{"formula": "K2HfH6", "sg": "P-62m", "case": "substitutional cobalt on the hafnium site (Co_Hf)", "xc": "r²SCAN with HSE06 band edges", "remark": "further charges may be stable", "number of unpaired electrons in the +3 charge state": 0.00, "number of unpaired electrons in the +2 charge state": 1, "number of unpaired electrons in the +1 charge state": 0.00, "number of unpaired electrons in the 0 charge state": 1, "number of unpaired electrons in the -1 charge state": 0.00, "number of unpaired electrons in the -2 charge state": 1}
{"formula": "C28H22Cd3O20P4", "sg": "P-1", "xc": "r²SCAN+rVV10 shifted to the HSE06 gap", "long-wavelength refractive index": 1.77, "optical dielectric constant": 3.13, "real refractive index (589 nm)": 1.81, "static electronic birefringence": 0.290, "double refraction for 589 nm light": 0.336, "constringence": 23}
{"formula": "Pd4Pt2Ge3", "sg": "Amm2", "xc": "BEEF-vdW", "average DOS within approximately ±0.4 eV of the Fermi level [states/eV per atom]": 0.254}
{"formula": "Sr2ZnHfS5", "sg": "Cmc2_1", "xc": "r²SCAN", "stiffness coefficient c44 [GPa]": 28.2, "stiffness coefficient c55 [GPa]": 35.8, "stiffness coefficient c66 [GPa]": 34.9}
{"formula": "glaserite-type Na3Fe(PO4)2", "xc": "r²SCAN+U", "average Bader charge of Na [e]": 0.89, "average Bader charge of Fe [e]": 2.04, "average Bader charge of P [e]": 3.86, "average Bader charge of O [e]": -1.56}
{"formula": "LaCuSnS3", "sg": "Pnma", "xc": "r²SCAN", "magnitude of e²qQ/h at the Cu site [MHz]": 10.8, "highest ν_NQR(Cu) [MHz]": 5.38, "Sn-site V_zz [×10²¹ V/m²]": -6.82, "EFG asymmetry (Sn)": 0.98}
{"formula": "ScRhIrSn", "sg": "I-4m2", "xc": "r²SCAN", "scandium 3d occupation number per atom": 1.9, "normalized first moment of the occupied Sc 3d projected density of states about E_F [eV]": -2.90, "rhodium 4d occupation number per atom": 8.5, "normalized first moment of the occupied Rh 4d projected density of states about E_F [eV]": -2.78, "iridium 5d occupation number per atom": 8.2, "normalized first moment of the occupied Ir 5d projected density of states about E_F [eV]": -2.99}
{"formula": "Mo2B (001) on a Cu2HgGeS4 (001) substrate", "xc": "r²SCAN+rVV10", "shortest nearest-neighbor distance across the interface [Å]": 2.37, "interface dipole potential step ΔV [eV]": 0.0262}
{"formula": "KB4O6F", "sg": "Cc", "xc": "r²SCAN", "energy separation ΔE to the next valence band [eV]": 0.00}
{"formula": "Fe5Ni4", "sg": "I4/mmm", "xc": "r²SCAN", "bare intraband plasma frequency ħω_p [eV]": 6.19, "lowest plasmon frequency [eV]": 12.01, "−ε_1/ε_2 at 633 nm": 0.28, "percentage of solar radiation absorbed by an opaque slab [%]": 34, "visible light transmittance of a 10 nm film [%]": 18, "width of the hyperbolic frequency range [eV]": 0.00}
{"formula": "MnAlCr2Se6", "sg": "R3", "case": "at 300 K", "xc": "r²SCAN", "percentage ratio of third-order to harmonic forces under classical thermal sampling": 19, "percent of heat-carrying phonon scattering due to four-phonon processes": 4, "percentage of lattice thermal conductivity from wave-like tunnelling": 4}
{"formula": "Pd3VS4", "sg": "P-43m", "xc": "r²SCAN", "imaginary dielectric function ε_2 (interband only) at 0.5 eV": 23, "imaginary dielectric function ε_2 (interband only) at 0.75 eV": 6.7, "imaginary dielectric function ε_2 (interband only) at 1 eV": 7.5, "imaginary dielectric function ε_2 (interband only) at 1.25 eV": 5.2, "imaginary dielectric function ε_2 (interband only) at 1.5 eV": 6.2, "imaginary dielectric function ε_2 (interband only) at 2 eV": 7.6}
{"formula": "MnCmGeO5", "sg": "P-1", "xc": "HSE", "largest site-projected moment magnitude in the curium atomic spheres [μB]": 6.40, "max. abs. magnetic moment per Mn atom (within atomic spheres) [μB]": 3.30}
{"formula": "Al4SiO8", "sg": "C2/m", "case": "oxygen self-interstitial (O_i)", "xc": "r²SCAN with HSE06 band edges", "number of unpaired electrons in the +1 charge state": 1, "number of unpaired electrons in the 0 charge state": 0.00, "number of unpaired electrons in the -2 charge state": 0.00}
{"formula": "CsK2Au3P2", "sg": "R-3m", "xc": "r²SCAN+rVV10", "hole effective mass in the ab plane [m_e]": 0.59, "hole mass parallel to the c-axis [m_e]": 0.82}
{"formula": "a-La–Hf–Ta–O (22.4 at.% La, 12.5 at.% Hf, 1.8 at.% Ta and 63.2 at.% O)", "xc": "r²SCAN+rVV10", "remark": "a learned potential made the glass; this method failed its lab check; its conductivities tend to be low", "AF thermal conductivity at 100 K [W/m·K]": 0.425, "AF thermal conductivity at 150 K [W/m·K]": 0.563, "AF thermal conductivity at 200 K [W/m·K]": 0.658, "AF thermal conductivity at 250 K [W/m·K]": 0.722, "AF thermal conductivity at 400 K [W/m·K]": 0.817, "AF thermal conductivity at 500 K [W/m·K]": 0.845}
{"formula": "Sr2PbSnO6", "sg": "P21/c", "xc": "r²SCAN", "average volume of strontium atoms by Bader partitioning [Å3]": 16.3, "average volume of lead atoms by Bader partitioning [Å3]": 13.4, "average volume of tin atoms by Bader partitioning [Å3]": 9.8, "average volume of oxygen atoms by Bader partitioning [Å3]": 14.0}
{"formula": "ZnAlAsSe", "sg": "R3m", "case": "substitutional nickel on the zinc site (Ni_Zn), optimal growth conditions for forming the defect", "xc": "r²SCAN with HSE06 band edges", "ΔH_f (E_F = E_VBM + E_g/2) [eV]": 1.16}
{"formula": "PdAu7", "sg": "Fm-3m", "case": "substitutional platinum on the palladium site (Pt_Pd), 1/4 substitution", "xc": "r²SCAN", "cell length a [Å]": 8.188, "mean dopant–neighbour distance over the 12 closest atoms [Å]": 2.897, "relative change in volume per atom [%]": 0.057}
{"formula": "NaBa2CeF8", "sg": "I-4m2", "xc": "HSE", "max. abs. magnetic moment per Ce atom (within atomic spheres) [μB]": 0.95}
{"formula": "KLiZnCl4", "sg": "P2_1/m", "xc": "r²SCAN+rVV10", "K-site V_zz [×10²¹ V/m²]": -0.95, "EFG asymmetry (K)": 0.34, "magnitude of e²qQ/h at the K site [MHz]": 1.39, "highest ν_NQR(K) [MHz]": 0.706, "Li-site V_zz [×10²¹ V/m²]": 0.033, "EFG asymmetry (Li)": 0.14}
{"formula": "Fe5PtPdNi", "sg": "Pmm2", "case": "neutral vacant palladium site (Va_Pd), pure-element reservoirs, 32-atom supercell", "xc": "r²SCAN", "formation enthalpy [eV]": 2.51}
{"formula": "CsKRuF6", "sg": "Cm", "xc": "r²SCAN", "shortest Ru–F distance [Å]": 1.89, "shortest K–F distance [Å]": 2.87, "shortest Cs–F distance [Å]": 3.01}
{"formula": "Sc2CoPt9", "sg": "P4/mmm", "xc": "r²SCAN", "density of states at the Fermi energy [per eV per atom]": 0.72}